We ran isotropic Eliashberg theory in PBEsol on tetragonal Sc2Hf4C7 (scandium hafnium carbide) in I4/mmm and found that its superconducting temperature by isotropic Eliashberg theory is 0.1 K. We ran Eliashberg theory (on r2SCAN's linear response, with PBEsol's spin-orbit correction) on rhombohedral intermetallic Ta9W in R-3m (spin-orbit: if heavy) and found that its superconducting temperature by isotropic Eliashberg theory is 6.2 K, its superconducting temperature by anisotropic Eliashberg theory in r2SCAN, with any correction for spin-orbit coupling is 6.5 K, its electron-phonon coupling λ is 0.85, its logarithmic mean energy of the phonons that couple in r2SCAN, with any correction for spin-orbit coupling is 12.9 meV, its Sommerfeld coefficient γ in r2SCAN, with any correction for spin-orbit coupling is 50.52 mJ/(mol K²) and its London penetration depth without defects in r2SCAN, with any correction for spin-orbit coupling is 42 nm. We ran isotropic Eliashberg theory in r2SCAN on rhombohedral intermetallic Sr2RhGa in R3m and found that its superconducting temperature by isotropic Eliashberg theory is 0.0 K. When hexagonal Er3CuAl3Si2 (erbium copper aluminum silicide) in P-62m is calculated with isotropic Eliashberg theory in r2SCAN, the superconducting temperature by isotropic Eliashberg theory is 0.3 K. We ran isotropic Eliashberg theory in r2SCAN on tetragonal AlTi3Nb2N3 (aluminum titanium niobium nitride) in P4/mmm (spin-orbit: if heavy) and found that its superconducting temperature by isotropic Eliashberg theory is 4.1 K. When tetragonal intermetallic TiNb2Cu in P4/nmm (spin-orbit: if heavy) is calculated with isotropic Eliashberg theory in r2SCAN, the superconducting temperature by isotropic Eliashberg theory is 14.7 K. We ran isotropic Eliashberg theory in r2SCAN on trigonal ordered ScMg0.5Zn1.5 in P-3m1 and found that its superconducting temperature by isotropic Eliashberg theory is 0.0 K. When trigonal TiVC2 (titanium vanadium carbide) in P-3m1 (spin-orbit: if heavy) is calculated with isotropic Eliashberg theory in r2SCAN, the superconducting temperature by isotropic Eliashberg theory is 14.2 K.